1. Be$_{2}$Si$_{2}$C$_{3}$ (I-4m2), carriers: electrons: PBEsol, with HSE06's band energies electron mobility from full matrix elements, along the best axis 1900 cm²/(V s), electron mobility in the basal plane, where the crystal is tetragonal, trigonal or hexagonal 1600 cm²/(V s), electron mobility along c 1900 cm²/(V s), weighted electron mobility, the mobility times the density-of-states mass to the power 3/2 630 cm²/(V s), momentum relaxation time of electrons 290 fs, size of the Seebeck coefficient with 10¹⁸ electrons per cm³, by that model 360 μV/K